| Crystal | Space group | Theory | Result |
|---|---|---|---|
| tetragonal AgAl₄ | I4/mmm, tetragonal | PET-OMAD-S (machine-learned potential) | cell volume V (10 atoms) 161.6 Å³ |
| rhombohedral Sc₂Co₃Ni | R3̄m, rhombohedral | r²SCAN | unit cell volume (hexagonal axes, Z = 3) 246.1 Å³ |
| orthorhombic Hg₅Se₂Te₃ | Immm, orthorhombic | r²SCAN | unit cell volume 531.1 Å³; number of atoms in the cell 20 |
| orthorhombic LiGaAl | Cmcm, orthorhombic | PBE | unit cell volume (Z = 4) 196.0 Å³ |
| tetragonal CrB | I41/amd | SevenNet-l3i5 (machine-learned potential) | cell volume 133.9 Å³; number of atoms in the cell 16 |
| rock-salt TiN | Fm-3m | MS2 | unit cell volume (Z = 4) 75.90 Å³; volume per atom 9.487 Å³ |
| monoclinic BiAs₃Se₆ | P2₁/m, monoclinic | HSE06 | cell volume V 538.8 Å³; number of formula units Z 2; volume per atom 26.94 Å³ |
| rhombohedral V₃Mo₂N₅ | R3̄m, rhombohedral | PET-OMat-S (machine-learned potential) | unit cell volume (hexagonal axes, 30 atoms) 280.0 Å³; volume per atom 9.334 Å³ |